[DFT (r2SCAN)] AsCaF5 in P2_1/c: absolute value of the nuclear quadrupole coupling constant of arsenic = 182 MHz, As NQR frequency ν_NQR (highest line) = 91.0 MHz
[DFT (r2SCAN)] VNiRuIr in Pmmm: elastic tensor component C44 = 207 GPa, elastic tensor component C55 = 211 GPa, elastic tensor component C66 = 214 GPa
[DFT (r2SCAN)] ErRu4ScZr2 in P4/mmm: enthalpy of formation = -0.66 eV/atom
[DFT (r2SCAN)] CoLaSc2 in P4/mmm: absolute value of the nuclear quadrupole coupling constant of scandium = 1.89 MHz, Sc NQR frequency ν_NQR (highest line) = 0.404 MHz, EFG V_zz (Co) = 0.55 ×10²¹ V/m², η_Q(Co) = 0.00, absolute value of the nuclear quadrupole coupling constant of cobalt = 5.56 MHz, Co NQR frequency ν_NQR (highest line) = 1.19 MHz